Calculated properties

## Ga₂YBa (space group Pmmn, orthorhombic)
PBE results
conventional cell volume: 244.4 Å³
number of formula units Z: 2

## BiTaO₄ (space group Cmcm, orthorhombic)
LDA results
conventional cell volume: 329.9 Å³
number of atoms in the cell: 24

## BaCu2O4 (space group I41/a)
r2SCAN results
conventional cell volume: 371.8 Å³
number of atoms in the cell: 28
volume per atom: 13.28 Å³

## Ta₂CdBa₃O₉ (space group P3̄m1, trigonal)
GAM results
conventional cell volume: 228.0 Å³
number of formula units Z: 1

## Au₃Pt₅NiMg (space group Pmm2, orthorhombic)
r2SCAN results
conventional cell volume: 310.2 Å³
number of formula units Z: 2
volume per atom: 15.51 Å³

## hexagonal InGaO3 (space group P63/mmc)
r2SCAN results
conventional cell volume: 115.1 Å³
number of formula units Z: 2

## La2InGe (space group P21/m)
r2SCAN results
conventional cell volume (8 atoms): 240.3 Å³

## Al8P3Sb5 (space group P3m1)
BEEF-vdW results
conventional cell volume: 426.2 Å³
number of formula units Z: 1
volume per atom: 26.64 Å³